First-principles data

We ran SevenNet-0 (machine-learned potential) on Cs2NaAsBr6 (#225) and found that its volume of the conventional unit cell is 1451 Å³ and its number of atoms in the cell is 40. We ran r²SCAN on PrScS3 (#62) and found that its volume of the unit cell is 451.0 Å³ and its number of formula units Z is 4. We ran GGA-PBEsol on VMn4Mo5 (P4/mmm) and found that its cell volume is 131.0 Å³ and its number of formula units Z is 1. When beta-Zn2V2O7 (C2/m) is calculated with GGA-PBEsol, the volume of the unit cell (22 atoms) is 264.6 Å³ and the volume per atom is 12.03 Å³.